{"formula": "LiSe2Ti", "sg": "#166", "xc": "PBEsol+DMFT", "electronic heat capacity coefficient γ [mJ/(mol K²)]": 14.284}
{"formula": "MoTa3W2", "sg": "#123", "xc": "PBEsol+DMFT", "electronic heat capacity coefficient γ [mJ/(mol K²)]": 10.998}
{"formula": "A15 niobium-germanium (Nb3Ge)", "sg": "#223", "xc": "PBEsol+DMFT", "electronic heat capacity coefficient γ [mJ/(mol K²)]": 17.600, "expt.": "Sommerfeld coefficient = 30.4 mJ/(mol K²) (A15)"}
{"formula": "I3Ni", "sg": "#148", "case": "2D slab, layer count 1", "xc": "PBEsol+DMFT", "electronic heat capacity coefficient γ [mJ/(mol K²)]": 33.184}
{"formula": "hcp V", "sg": "P63/mmc", "xc": "PBEsol+DMFT", "electronic heat capacity coefficient γ [mJ/(mol K²)]": 5.494, "expt.": "V (Im-3m): Sommerfeld coefficient = 9.26 mJ/(mol K²) (low-temperature calorimetry)"}
{"formula": "ordered W0.625Mo0.375", "sg": "#6", "xc": "PBEsol+DMFT", "electronic heat capacity coefficient γ [mJ/(mol K²)]": 0.899}
{"formula": "Ag3In2Ni", "sg": "#6", "case": "constrained to the AuAg3In2 lattice", "xc": "PBEsol+DMFT", "electronic heat capacity coefficient γ [mJ/(mol K²)]": 6.612}
{"formula": "gamma-trititanium pentoxide (Ti3O5)", "case": "under uniaxial strain of -1.2% in the [100] direction", "xc": "PBEsol+DMFT", "electronic heat capacity coefficient γ [mJ/(mol K²)]": 17.560}
{"formula": "CrIrRu5Ti", "sg": "#38", "xc": "PBEsol+DMFT", "electronic heat capacity coefficient γ [mJ/(mol K²)]": 22.160}
{"formula": "CoNiRu6", "sg": "#200", "xc": "PBEsol+DMFT", "electronic heat capacity coefficient γ [mJ/(mol K²)]": 33.144}
{"formula": "RhPt3", "sg": "Pm-3m", "xc": "PBEsol+DMFT", "electronic heat capacity coefficient γ [mJ/(mol K²)]": 20.904}
{"formula": "Fe8MgTa3", "sg": "#160", "xc": "PBEsol+DMFT", "electronic heat capacity coefficient γ [mJ/(mol K²)]": 118.44}
{"formula": "InRhZnZr", "sg": "#216", "xc": "PBEsol+DMFT", "electronic heat capacity coefficient γ [mJ/(mol K²)]": 4.720}
{"formula": "CGeTi2", "sg": "#166", "xc": "PBEsol+DMFT", "electronic heat capacity coefficient γ [mJ/(mol K²)]": 6.348, "expt.": "CGeTi2 (MAX phase, P63/mmc): Sommerfeld coefficient = 4.8 mJ/(mol K²) (low-temperature heat capacity)"}
{"formula": "(100)-oriented RuZr5 surface", "sg": "#12", "case": "5.1 Å thick film", "xc": "PBEsol+DMFT", "electronic heat capacity coefficient γ [mJ/(mol K²)]": 21.846}
{"formula": "Co3AgNi4", "sg": "P4/mmm", "xc": "PBEsol+DMFT", "electronic heat capacity coefficient γ [mJ/(mol K²)]": 201.04}